compound & space group & case & functional & remark & result \\
\hline
Ag₃TaSSe₃ & R3m & -2.25% biaxial strain in the (0001) plane, other dimensions held & DFT (PBEsol) & - & static relative permittivity 6.2 \\
Li₂BaMnV₂O₈ & P3̄ & - & r²SCAN+U & - & modulus of elasticity in shear 44 GPa; Young's modulus E 112 GPa \\
KLi2(OH)3 & P21/m & - & HSE06 hybrid DFT & - & theoretical band gap 6.62 eV \\
SrCa₁₉ & P4/mmm & - & r2SCAN meta-GGA & metallic, and in good metals electrons carry most of the heat & bulk/shear modulus ratio 1.96; longitudinal wave speed cL 4.27 km/s; transverse sound velocity 2.35 km/s; average elastic wave velocity vm 2.62 km/s; TD 222 K; minimum phonon thermal conductivity 0.40 W m-1 K-1 \\